Ba2GaO4 in I4/mmm | PBEsol | resistivity ρ at 300 K 72.0 μΩ cm
hexagonal TiNi<sub>2</sub>Ge in P6<sub>3</sub>/mmc, on the lattice of ZrNi2Ge | r²SCAN | resistivity ρ at 300 K 60.5 μΩ cm
hexagonal ScSe in P-6m2 | PBEsol | resistivity ρ at 300 K 50.7 μΩ cm
NiSi2 in Fm-3m | PBEsol | resistivity ρ at 300 K 10.9 μΩ cm [experimental value: resistivity = 50 μΩ cm (approximate)]